Computed values

Cu2ZnSi0.083Ge0.917Te4 in #121, random mixed crystal | r²SCAN+rVV10 | alloy formation energy relative to the end members 0.1 meV/atom | interaction parameter Ω 0.010 eV per shared site | mass density 6.00 g/cm3 | volume in excess of the Vegard's law prediction 0.0 %
Al0.938Ti0.062N in P63mc, random alloy | r2SCAN | alloy formation energy relative to the end members 52.9 meV/atom | interaction parameter Ω 1.804 eV per shared site | total spin moment per atom 0.03 μB per atom | mass density 3.33 g/cm3 | volume in excess of the Vegard's law prediction 0.7 %
Ag3Sn0.75Sb0.25 in #59, random mixed crystal | r2SCAN | alloy formation energy relative to the end members -2.4 meV/atom | interaction parameter Ω -0.051 eV per shared site | mass density 9.69 g/cm3 | volume in excess of the Vegard's law prediction 0.0 %
Cu2Cd0.75Mn0.25SnS4 in #121, random mixed crystal | r2SCAN | alloy formation energy relative to the end members 0.9 meV/atom | interaction parameter Ω 0.039 eV per shared site | mass density 4.67 g/cm3 | volume in excess of the Vegard's law prediction 0.0 %
Pd0.25Ir0.75Ge in #62, random mixed crystal | r2SCAN | alloy formation energy relative to the end members -34.0 meV/atom | interaction parameter Ω -0.363 eV per shared site | mass density 12.89 g/cm3 | volume in excess of the Vegard's law prediction -0.5 %
HfMnAl in #194, random mixed crystal | r2SCAN | alloy formation energy relative to the end members -24.7 meV/atom | interaction parameter Ω -0.148 eV per shared site | mass density 8.68 g/cm3 | volume in excess of the Vegard's law prediction 1.0 %
Co0.5Ru1.5MnSn in Fm-3m, random alloy | r2SCAN | alloy formation energy relative to the end members 17.4 meV/atom | interaction parameter Ω 0.186 eV per shared site | mass density 10.02 g/cm3 | volume in excess of the Vegard's law prediction 1.5 %
Pt0.943Po0.057S2 in P-3m1, random alloy | r²SCAN+rVV10 | alloy formation energy relative to the end members 18.5 meV/atom | interaction parameter Ω 1.032 eV per shared site | mass density 7.46 g/cm3 | volume in excess of the Vegard's law prediction 1.2 %
Be0.967V0.033Te in F-43m, random alloy | r2SCAN | alloy formation energy relative to the end members 11.7 meV/atom | interaction parameter Ω 0.725 eV per shared site | total spin moment per atom 0.05 μB per atom | mass density 5.00 g/cm3 | volume in excess of the Vegard's law prediction 0.2 %
Ba5Nb2Ta2O15 in #164, random mixed crystal | r2SCAN | alloy formation energy relative to the end members -0.3 meV/atom | interaction parameter Ω -0.007 eV per shared site | mass density 7.09 g/cm3 | volume in excess of the Vegard's law prediction 0.0 %
Hf0.25V0.75B2 in #191, random mixed crystal | r2SCAN | alloy formation energy relative to the end members 64.6 meV/atom | interaction parameter Ω 1.033 eV per shared site | mass density 6.93 g/cm3 | volume in excess of the Vegard's law prediction 1.0 %
Sn0.256Mo0.744S2 in #160, random mixed crystal | r²SCAN+rVV10 (remark: The semilocal gap was 0.12 eV narrower at other k-points than at the end members' valleys, so the gap is too wide by about that) | alloy formation energy relative to the end members 141.0 meV/atom | interaction parameter Ω 2.218 eV per shared site | mass density 4.74 g/cm3 | volume in excess of the Vegard's law prediction 1.2 %